Al4BNP4 [R3m]
functional: MACE-MPA-0 (machine-learned potential)
volume of the unit cell (hexagonal axes): 501.8 Å³
number of atoms in the cell: 30
volume per atom: 16.73 Å³

orthorhombic Pd2Ca3P3 [#63]
functional: r²SCAN
volume of the unit cell: 644.8 Å³
number of formula units Z: 4